Simulation summary

crystal, symmetry, method, result
InLiO, P4/mmm, GGA-PBE, unit cell volume (3 atoms) 41.48 Å³
TaNbRh₂In, Cmcm, HSE, cell volume (Z = 4) 336.5 Å³
MgTa, Pm-3m, r²SCAN, cell volume (2 atoms) 36.64 Å³
PdAu₂F₈, C2/m, r2SCAN+rVV10, cell volume 311.5 Å³; number of formula units Z 2
ZnInGe, F4̄3m, PET-OMAD-S (machine-learned potential), cell volume (12 atoms) 265.3 Å³
PbBiAsO₅, P1̄, GGA-PBEsol, unit-cell volume (16 atoms) 255.2 Å³
TaWC₂, Imm2, BEEF-vdW, volume of the conventional unit cell (Z = 4) 177.1 Å³; volume per atom 11.07 Å³
La2NiLiSi4, Amm2, GGA-PBEsol, cell volume 290.7 Å³; number of atoms in the cell 16